crystal & space group & theory & volumetric mass density [g/cc] & formation energy ΔEcp relative to the most competing phases [meV/atom] & E_coh [eV per atom] \\
\hline
Ti2HfK6O9 & Amm2 & r²SCAN & 3.66 & 6 & 5.25 \\